Simulation summary

r²SCAN+rVV10 with HSE06 band edges gives a Th monovacancy in ThSrRb2S4 [P2/m] (growth conditions most conducive to defect formation) (remark: further charges may be stable) a defect formation energy at the valence band maximum (q = +4) of 1.55 eV, a defect formation energy at the valence band maximum (q = +3) of 1.79 eV, a defect formation energy at the valence band maximum (q = +2) of 1.41 eV, a defect formation energy at the valence band maximum (q = +1) of 2.11 eV, a defect formation energy at the valence band maximum (q = 0) of 3.12 eV and a defect formation energy at the valence band maximum (q = -1) of 5.07 eV. r²SCAN with HSE06 band edges predicts that a Ba monovacancy in double perovskite ScBa2SbO6 (growth conditions most conducive to defect formation) (remark: further charges may be stable) has a defect formation energy at the valence band maximum (q = +2) of 4.75 eV, a defect formation energy at the valence band maximum (q = -1) of 4.89 eV and a defect formation energy at the valence band maximum (q = -2) of 5.65 eV.